| formula | space group | system | theory | remark | result |
|---|---|---|---|---|---|
| Cu₂NiO₃ | Pmmn, No. 59 | at T = 600 K | r²SCAN+U | - | Λ_median of heat-carrying phonons 37 nm; median group speed of heat-conducting phonon modes 2.9 km s⁻¹; median lifetime of heat-carrying phonons 13 ps |
| La₂Au₆Al | P-3m1, No. 164 | (11-20) slab, 9.4 Å slab | hybrid DFT (HSE06) | doubtful: it includes the strain energy of another functional's geometry | E_surf 0.9 J m⁻² |
| calcium ferrite-type CaAl₂O₄ | Pnma, No. 62 | at 12 GPa | DFT (r2SCAN) | - | calculated VBM–CBM gap 5.5 eV |
| TaNbMoAl9 | Fmm2 | neutral Al vacancy (next to 8 Al, 2 Mo and 2 Ta), 36-atom cell | hybrid DFT (HSE06) | - | N(E) within ~0.4 eV of EF 0.130 states/eV per atom |
| CdZnGa₄O₈ | R3m, No. 160 | - | DFT-PBEsol | doubtful | direction-averaged optical dielectric constant 4.670; average lattice thermal conductivity at room temperature 5.762 W/m·K; phonon thermal conductivity perpendicular to the c-axis at room temperature 5.826 W/m·K; κL along the c axis at room temperature 5.634 W/m·K; isotropic average of the lattice thermal conductivity tensor at room temperature in the absence of isotopic disorder 5.803 W/m·K; mean long-wavelength refractive index 2.161 |
| Ba₈NSe₃S₃ | R-3m, No. 166 | - | hybrid DFT (HSE06) | - | calculated smallest valence-to-conduction band separation at the same k-point 0.73 eV |
| Ce5Fe2B6 | R-3m | neutral N interstitial, 52-atom cell | r²SCAN-L | - | N(E) within ~0.4 eV of EF 1.048 states/eV per atom |
| Ba₂CaC₆O₆N₆ | R-3, No. 148 | holes | r²SCAN + SOC | The holes are so heavy that they may hop rather than move in bands, which the calculation assumes | absolute Seebeck coefficient S(T = 900 K) at doping level N = 1e+18 cm⁻³ 852 uV/K; absolute Seebeck coefficient S(T = 900 K) at doping level N = 1e+19 cm⁻³ 653 uV/K; absolute Seebeck coefficient S(T = 900 K) at doping level N = 1e+20 cm⁻³ 455 uV/K; absolute Seebeck coefficient S(T = 900 K) at doping level N = 1e+21 cm⁻³ 256 uV/K |
| stannite-type Cu₂MnSnS₄ | - | - | DFT (r2SCAN) | - | Cu-projected ⟨ωph⟩ 110 cm-1; Mn-projected ⟨ωph⟩ 159 cm-1; Sn-projected ⟨ωph⟩ 139 cm-1; S-projected ⟨ωph⟩ 259 cm-1 |
| CdGa4Sb4Se | R3m | -1.6% biaxial strain in the (0001) plane | hybrid DFT (HSE06) | - | (0001) out-of-plane strain 0.794 % |
| Y₄Al₄O₁₁ | P1, No. 1 | electrons | r²SCAN + SOC | - | maximum power factor divided by relaxation time at room temperature 6.9 ×10¹⁰ W/(m K² s); maximum power factor divided by relaxation time at 600 K 15 ×10¹⁰ W/(m K² s); maximum power factor divided by relaxation time at 900 K 18 ×10¹⁰ W/(m K² s) |
| CsRbMgPb | P21/m | - | DFT (r2SCAN) | - | cesium electric field gradient (Vzz) -4.75 ×10²¹ V/m²; asymmetry parameter η of the Cs EFG tensor 0.09; magnitude of the Cs quadrupole coupling constant 0.394 MHz; highest Cs NQR frequency 0.084 MHz; rubidium electric field gradient (Vzz) -2.13 ×10²¹ V/m²; asymmetry parameter η of the Rb EFG tensor 0.67 |
| CaP₆N₁₂H₄ | Cmce, No. 64 | - | DFT (r2SCAN) | - | vibrational Helmholtz free energy at 50 K 148 meV/atom; vibrational Helmholtz free energy at 100 K 147 meV/atom; vibrational Helmholtz free energy at 200 K 144 meV/atom; vibrational Helmholtz free energy at 298 K 136 meV/atom; vibrational Helmholtz free energy at 600 K 86 meV/atom; vibrational Helmholtz free energy at 1000 K -25 meV/atom |
| spinel MnSc₂S₄ | - | - | DFT (r2SCAN) | - | square root of the per-axis mean-square displacement (MSD) of Mn at 0 K 0.048 Å; square root of the per-axis mean-square displacement (MSD) of Sc at 0 K 0.048 Å; square root of the per-axis mean-square displacement (MSD) of S at 0 K 0.051 Å |
| MgSn₂HgS₄ | P2/m, No. 10 | using the MgSn₂HgSe₄ cell parameters | HSE12s | - | calculated VBM–CBM gap 0.0 eV |
| Bi₂MnPd₃O₈ | P-1, No. 2 | - | r²SCAN+U | - | local magnetic moment on Mn 3.16 Bohr magnetons |